r²SCAN predicts that the yttrium ruthenium silicide Y3Ru2Si4 in C2/m, #12 has a reflectance at a wavelength of 450 nm of 44 %, a reflectance at a wavelength of 550 nm of 44 %, a reflectance at a wavelength of 633 nm of 45 % and a reflectance at a wavelength of 650 nm of 46 %.

r2SCAN+rVV10 gives the nickel palladium niobium telluride NiPdNbTe3 in P21/m, #11 a reflectance at a wavelength of 450 nm of 46 %, a reflectance at a wavelength of 550 nm of 45 %, a reflectance at a wavelength of 633 nm of 45 % and a reflectance at a wavelength of 650 nm of 45 %.

r²SCAN predicts that MgZrZn3 in Cmcm has a reflectance at a wavelength of 450 nm of 59 %, a reflectance at a wavelength of 550 nm of 57 %, a reflectance at a wavelength of 633 nm of 60 % and a reflectance at a wavelength of 650 nm of 60 %.

r²SCAN predicts that the titanium tungsten boride Ti3WB4 in Pm, #6 has a reflectance at a wavelength of 450 nm of 48 %, a reflectance at a wavelength of 550 nm of 50 %, a reflectance at a wavelength of 633 nm of 50 % and a reflectance at a wavelength of 650 nm of 50 %.

r²SCAN gives La2Ag3ZnSn4 in P-4m2 a reflectance at a wavelength of 450 nm of 56 %, a reflectance at a wavelength of 550 nm of 54 %, a reflectance at a wavelength of 633 nm of 56 % and a reflectance at a wavelength of 650 nm of 56 %.

r²SCAN gives AgGaSn3 in C2/m a reflectance at a wavelength of 450 nm of 72 %, a reflectance at a wavelength of 550 nm of 69 %, a reflectance at a wavelength of 633 nm of 70 % and a reflectance at a wavelength of 650 nm of 71 %.

r²SCAN gives BaMg2ZnSi in I4mm a reflectance at a wavelength of 450 nm of 50 %, a reflectance at a wavelength of 550 nm of 53 %, a reflectance at a wavelength of 633 nm of 57 % and a reflectance at a wavelength of 650 nm of 57 %.

r2SCAN+rVV10 predicts that Y6AsTe2Se3 in C2/m, #12 has a reflectance at a wavelength of 450 nm of 17 %, a reflectance at a wavelength of 550 nm of 20 %, a reflectance at a wavelength of 633 nm of 39 % and a reflectance at a wavelength of 650 nm of 44 %.

r²SCAN predicts that Mg6RhIn2 in P-62m has a reflectance at a wavelength of 450 nm of 69 %, a reflectance at a wavelength of 550 nm of 70 %, a reflectance at a wavelength of 633 nm of 73 % and a reflectance at a wavelength of 650 nm of 74 %.

r²SCAN predicts that LaPt3Al2 in P6/mmm has a reflectance at a wavelength of 450 nm of 53 %, a reflectance at a wavelength of 550 nm of 53 %, a reflectance at a wavelength of 633 nm of 57 % and a reflectance at a wavelength of 650 nm of 58 %.

r2SCAN+rVV10 predicts that Y2MnFe in R3m has a reflectance at a wavelength of 450 nm of 47 %, a reflectance at a wavelength of 550 nm of 49 %, a reflectance at a wavelength of 633 nm of 51 % and a reflectance at a wavelength of 650 nm of 52 %.

r²SCAN gives SrPd4Ag intermetallic in F-43m, #216 a reflectance at a wavelength of 450 nm of 49 %, a reflectance at a wavelength of 550 nm of 55 %, a reflectance at a wavelength of 633 nm of 57 % and a reflectance at a wavelength of 650 nm of 58 %.

r2SCAN+rVV10 gives Cu5SeS2 in I4/mmm, #139 a reflectance at a wavelength of 450 nm of 38 %, a reflectance at a wavelength of 550 nm of 33 %, a reflectance at a wavelength of 633 nm of 33 % and a reflectance at a wavelength of 650 nm of 33 %.

r²SCAN gives HfPt9Al2 in P4/mmm a reflectance at a wavelength of 450 nm of 63 %, a reflectance at a wavelength of 550 nm of 62 %, a reflectance at a wavelength of 633 nm of 57 % and a reflectance at a wavelength of 650 nm of 56 %.

r²SCAN gives the barium gold zinc germanide Ba2AuZnGe2 in P-6m2, #187 a reflectance at a wavelength of 450 nm of 27 %, a reflectance at a wavelength of 550 nm of 50 %, a reflectance at a wavelength of 633 nm of 51 % and a reflectance at a wavelength of 650 nm of 50 %.

r²SCAN gives the uranium iron germanide UFe2Ge2 in I4/mmm, #139 a reflectance at a wavelength of 450 nm of 41 %, a reflectance at a wavelength of 550 nm of 47 %, a reflectance at a wavelength of 633 nm of 48 % and a reflectance at a wavelength of 650 nm of 49 %.